strontium tin selenide (Sr2SnSe3) (Immm) | r²SCAN+rVV10 | Vzz(Sr) -0.83 ×10²¹ V/m² | EFG asymmetry parameter η at the Sr site 0.29 | Sr NQCC (absolute value) 6.11 MHz | highest-frequency Sr NQR line 1.01 MHz | Vzz(Sn) -2.10 ×10²¹ V/m² | EFG asymmetry parameter η at the Sn site 0.26